r²SCAN run on Li2Ca (Fd-3m) finished: unit-cell volume (24 atoms) = 685.7 Å³, volume per atom = 28.57 Å³
PBEsol run on LuSi (Cmcm) finished: cell volume V (Z = 4) = 154.9 Å³, volume per atom = 19.36 Å³